First-principles data

Compound	Symmetry	System	Theory	Remark	Result
Rb4LaU3Te8	R-3m	-	r²SCAN+rVV10 shifted to the HSE06 gap	-	calculated blueshift of the absorption onset from the bandgap 0.00 eV; direct absorption edge (α = 10 μm⁻¹) 1.42 eV; α at 589 nm (direct transitions only) 8.2 per μm; ideal solar cell efficiency for a 0.5 μm thick absorber with direct absorption only 31.1 %
BeHg3Te4	P-43m	free holes	HSE06 + spin-orbit coupling	-	Seebeck coefficient at room temperature and a carrier concentration of 1e+18 cm⁻³ 491 uV/K; Seebeck coefficient at room temperature and a carrier concentration of 1e+19 cm⁻³ 295 uV/K; Seebeck coefficient at room temperature and a carrier concentration of 1e+20 cm⁻³ 118 uV/K; Seebeck coefficient at room temperature and a carrier concentration of 1e+21 cm⁻³ 30 uV/K
wurtzite GaN	-	oxygen substituting for nitrogen, optimal growth conditions for forming the defect	r²SCAN with HSE06 band edges	further charges may be stable	formation energy in the +1 charge state with the Fermi level at the valence band maximum -1.85 eV; formation energy in the 0 charge state with the Fermi level at the valence band maximum 1.32 eV
Pd4As	P-421c	-	r2SCAN	-	G-modulus 34.3 GPa; tensile modulus 96.1 GPa; lateral contraction ratio ν 0.40; crystallographic density Dx 10.7 g/cm³; bulk modulus of elasticity 162 GPa; universal anisotropy index A^U 0.23
ScMnN2	C2/m	-	r2SCAN	-	band gap pressure coefficient -29.9 meV/GPa; calculated dE_g/d ln V 6.01 eV; calculated volume deformation potential of the minimum direct band gap 4.22 eV; volume dependence of the magnetic moment, ∂ln m/∂ln V 0.47; bulk modulus of elasticity 201 GPa
TiMg7H16	Fm-3m	-	r2SCAN	-	volume dependence of the magnetic moment, ∂ln m/∂ln V 0.22; bulk modulus of elasticity 69.2 GPa
CdPb4Se5	I4/mmm	+1% biaxial strain in the (110) plane	PBEsol	-	E_strain 2.327 meV/atom; average in-plane stress (σxx + σyy)/2 (tensile > 0) 1.320 GPa
NbTi4CN4	R3m	neutral nitrogen vacancy (site 4 of 4), 40 atoms/cell	HSE06	-	mean density of states in a window of roughly ±0.4 eV centred on EF 0.317 states/eV per atom
ZnSnP2(101)/AgInS2(101) junction, lattice match 2	-	-	r²SCAN+rVV10 with HSE06 band edges	this method missed its lab check	hole barrier from ZnSnP2 into AgInS2 0.57 eV; electron barrier from AgInS2 into ZnSnP2 0.83 eV
NbTaO2N2	C2/m	at 300 kelvin	r2SCAN	-	frequency at which the normalised accumulated lattice thermal conductivity for 100 nm crystallites reaches 50% 89 cm⁻¹; frequency at which the normalised accumulated lattice thermal conductivity for 100 nm crystallites reaches 90% 333 cm⁻¹
Li2Te(111)/AlGaAs2(100) [zincblende (110)] junction	-	-	r²SCAN+rVV10 with HSE06 band edges	-	hole barrier from Li2Te into AlGaAs2 -0.63 eV; electron barrier from AlGaAs2 into Li2Te 0.54 eV
Sn2PdIr	Pmc2_1	-	r2SCAN	-	bandwidth of hyperbolic dispersion 0.00 eV; absorptive part ε2 of the interband dielectric function averaged from 800 to 2500 nm 39